{"compound": "Mg4SSeTe2", "space_group": "R3m", "method": "r²SCAN", "unit-cell volume (hexagonal axes, 24 atoms) [Å³]": 693.2}
{"compound": "BaZnAsH", "space_group": "P3m1", "method": "MACE-MPA-0+D3(BJ) (machine-learned potential)", "unit-cell volume [Å³]": 81.12, "number of atoms in the cell": 4, "volume per atom [Å³]": 20.28}
{"compound": "KBaPd3Au", "space_group": "R3m", "method": "r²SCAN", "unit-cell volume (hexagonal axes, Z = 3) [Å³]": 384.5}
{"compound": "δ-AuSn", "space_group": "P63/mmc", "method": "WC", "unit-cell volume (4 atoms) [Å³]": 90.89, "volume per atom [Å³]": 22.72}
{"compound": "AgNiZn", "space_group": "P-62m", "method": "LDA", "unit-cell volume [Å³]": 121.5, "number of formula units Z": 3}
{"compound": "Tl2SrO2", "space_group": "R-3m", "method": "r²SCAN+rVV10", "unit-cell volume (hexagonal axes) [Å³]": 307.5, "number of formula units Z": 3}
{"compound": "osmium disilicide (OsSi2)", "space_group": "Fm-3m", "method": "GGA-PBE", "unit-cell volume (12 atoms) [Å³]": 187.2}
{"compound": "In2Ga5N7", "space_group": "I-4m2", "method": "PET-OMat-S (machine-learned potential)", "unit-cell volume [Å³]": 361.3, "number of formula units Z": 2}
{"compound": "Zr7Hg", "space_group": "Fm-3m", "method": "r²SCAN", "unit-cell volume (Z = 4) [Å³]": 726.1, "volume per atom [Å³]": 22.69}
{"compound": "wurtzite-derived Zn2SbN3", "space_group": "Cmc21", "method": "WC", "unit-cell volume (Z = 4) [Å³]": 313.1}
{"compound": "zinc-blende gallium phosphide", "space_group": "F-43m", "method": "WC", "unit-cell volume [Å³]": 161.4, "number of formula units Z": 4}
{"compound": "ZrAuGa2", "space_group": "P4/mmm", "method": "HSE", "unit-cell volume [Å³]": 70.04, "number of formula units Z": 1, "volume per atom [Å³]": 17.51}
{"compound": "ScIn2N3", "space_group": "P3m1", "method": "r²SCAN", "unit-cell volume (78 atoms) [Å³]": 1102}
{"compound": "hafnium tritelluride (HfTe3)", "space_group": "P21/m", "method": "r²SCAN+D3(BJ)", "unit-cell volume [Å³]": 231.6, "number of atoms in the cell": 8}
{"compound": "Li3Tl2NiO6", "space_group": "C2/m", "method": "r²SCAN+U", "unit-cell volume [Å³]": 259.7, "number of formula units Z": 2, "volume per atom [Å³]": 10.82}
{"compound": "Ga4As2PSb", "space_group": "I-4", "method": "PET-OMAD-S+D3(BJ) (machine-learned potential)", "unit-cell volume [Å³]": 361.2, "number of formula units Z": 2, "volume per atom [Å³]": 22.57}
{"compound": "orthorhombic CaTiO3", "space_group": "Pnma", "method": "r²SCAN", "unit-cell volume (Z = 4) [Å³]": 222.6, "volume per atom [Å³]": 11.13}
{"compound": "AlWCo6", "space_group": "P-6m2", "method": "GGA-PBE", "unit-cell volume (8 atoms) [Å³]": 92.43}
{"compound": "La4Mg2PdSi3", "space_group": "Immm", "method": "r²SCAN", "unit-cell volume (Z = 4) [Å³]": 1021, "volume per atom [Å³]": 25.52}
{"compound": "CuZnO2", "space_group": "I41/amd", "method": "SevenNet-l3i5 (machine-learned potential)", "unit-cell volume [Å³]": 157.3, "number of formula units Z": 4, "volume per atom [Å³]": 9.830}
{"compound": "SnO2", "space_group": "Pnma", "method": "r²SCAN+D3(BJ)-ATM", "unit-cell volume (12 atoms) [Å³]": 138.3}
{"compound": "BiSbIn2O6", "space_group": "Pmn21", "method": "rev-vdW-DF2", "unit-cell volume (Z = 2) [Å³]": 275.1}
{"compound": "magnesium telluride (MgTe)", "space_group": "P42/mnm", "method": "r²SCAN", "unit-cell volume [Å³]": 281.2, "number of atoms in the cell": 8}
{"compound": "NbAl", "space_group": "Cmmm", "method": "r²SCAN", "unit-cell volume (Z = 2) [Å³]": 66.58, "volume per atom [Å³]": 16.65}